[r2SCAN+rVV10] triclinic C16H14N4 in P-1: E above hull = 183 meV atom⁻¹, cohesive energy = 5.16 eV atom⁻¹, mass density = 1.40 g/cm3
[r²SCAN] triclinic Mg2In5Ga2 in P-1: 5s-projected electron count per In site in the occupied bands = 1.3, centroid of the occupied In 5s PDOS (E_F = 0) = -5.04 eV, 5p-projected electron count per In site in the occupied bands = 2.0, centroid of the occupied In 5p PDOS (E_F = 0) = -3.42 eV, 4s-projected electron count per Ga site in the occupied bands = 1.3, centroid of the occupied Ga 4s PDOS (E_F = 0) = -5.98 eV
[r²SCAN] NiIr3Ge4 in Pm: reflectivity for light of wavelength 450 nm = 45 %, reflectivity for light of wavelength 550 nm = 46 %, reflectivity for light of wavelength 633 nm = 46 %, reflectivity for light of wavelength 650 nm = 47 %
[r²SCAN] monoclinic Rh2CuZn in Cm: nearest-neighbour Cu–Zn distance = 2.60 Å, minimum Rh–Rh interatomic distance = 2.60 Å
[rev-vdW-DF2] monoclinic SbGaSe2Te in Cm: E_f = -0.25 eV atom⁻¹
[r2SCAN+rVV10] KC6HO4Cl2·2H2O in P21/c, (10-1) surface, ending in H over O (out of CO), H (out of CHO2), KHO (out of KHOCl), Cl (out of KHOCl), H, CO, CHO2, CH2OCl, C, C2O, C2O, C, CH2OCl, CO2 (out of CHO2), C (out of CO) and KHOCl: specific surface energy = 0.28 J m-2
[r²SCAN] orthorhombic CaPbMgO4 in Imma: nearest-neighbour Pb–O distance = 2.13 Å, nearest-neighbour Mg–O distance = 2.14 Å, nearest-neighbour Ca–O distance = 2.22 Å
[r2SCAN with HSE06 band edges] orthorhombic GaVO4 (gallium orthovanadate) in Cmcm, gallium on the vanadium site: 300 K emission peak width (FWHM) for capture of a VBM hole by the -2 charge state = 0.50 eV
[r2SCAN+rVV10] monoclinic BiMnSn2Te5 in P2_1: E above hull = 88 meV atom⁻¹, cohesive energy = 3.08 eV atom⁻¹, mass density = 6.63 g/cm3, ΔE_f with SOC = -0.221 eV atom⁻¹
[r2SCAN+rVV10] monoclinic SrPd3Bi2 in C2/m: average volume per atom = 22.4 Å3/atom
[r²SCAN] monoclinic Ti5NbC6 in C2/m: elastic stiffness C46 = 5.2 GPa
[r2SCAN+rVV10] film of orthorhombic LaOS (201) on cubic SrS (100): work of separation W_sep = 0.689 J m-2, shortest nearest-neighbour distance across the interface = 2.39 Å, dipole-induced potential shift at the interface = 0.445 eV
[MN12-SX] Nb2Ta2AlGa in P-6m2, 1 + 1 superlattice: average DOS within approximately ±0.4 eV of the Fermi level = 0.529 states/eV per atom
[HSE] tetragonal VIr, (101) facet, film thickness 17.4 Å: work function = 4.59 eV
[r2SCAN with HSE06 band edges] CuAu-ordered copper aluminium disulphide, sulfur on the aluminum site, in the growth environment that most promotes this defect: formation energy E_f of the defect with charge -2 for a Fermi level at the top of the valence band = 4.78 eV, formation energy E_f of the defect with charge -3 for a Fermi level at the top of the valence band = 7.24 eV
[GGA-PBEsol] monoclinic CaAuO2 in C2/m: calculated band gap = 1.28 eV
[r²SCAN] hexagonal ZrNbRh6 in P6_3/mmc: orbital-resolved DOS at E_F for Zr 4d (eV⁻¹ per Zr atom) = 0.38, orbital-resolved DOS at E_F for Nb 4d (eV⁻¹ per Nb atom) = 0.41, orbital-resolved DOS at E_F for Rh 4d (eV⁻¹ per Rh atom) = 0.69
[r²SCAN] monoclinic Ag4PbP12 in P2_1/c: E_f = -0.04 eV atom⁻¹
[r²SCAN] Hf2Pt3S7Se3, sheet (remark: doubtful): EA = 4.73 eV
[r2SCAN+rVV10 with HSE06 band edges] Ba2YAlSe5 in P-1, Al vacancy (remark: further charges may be stable): transition level (−1/+1) above E_v = 0.94 eV, transition level (−1/+1) below E_c = 1.59 eV, double acceptor level (−2/−1) above E_v = 1.50 eV, double acceptor level (−2/−1) below E_c = 1.03 eV, triple acceptor level (−3/−2) above E_v = 1.88 eV, triple acceptor level (−3/−2) below E_c = 0.65 eV
[r²SCAN] La7Co2Sn3 in Cmmm: product of resistivity and electron mean free path along the least favourable axis = 166 ×10⁻¹⁶ Ω m²
[HSE06 + spin-orbit coupling] orthorhombic ScIrGe in Pnma, conduction-band electrons: Seebeck coefficient α for a doping density of 1e+18/cm³ at 900 K = 16 uV/K, Seebeck coefficient α for a doping density of 1e+19/cm³ at 900 K = 14 uV/K, Seebeck coefficient α for a doping density of 1e+20/cm³ at 900 K = -1 uV/K, Seebeck coefficient α for a doping density of 1e+21/cm³ at 900 K = -90 uV/K
[r2SCAN+rVV10] Na2CdUSe4 in P2/m: effective density of states for holes at T = 300 K = 1.8e+20 per cm³, energy separation to the next valence band of the same spin = 0.42 eV, energy separation between the spin-up and spin-down valence-band maxima = 1.03 eV
[HSE] monoclinic Ca2ZnS3 in Cc: calculated min. direct gap = 3.68 eV